MACE-MPA-0 (machine-learned potential) gives rock-salt ScSe (Fm-3m) a speed of sound (longitudinal, polycrystalline) of 4.944 km s⁻¹, a polycrystalline transverse sound velocity of 2.756 km s⁻¹ and a Debye temperature Θ_D from the average sound velocity of 334.6 K.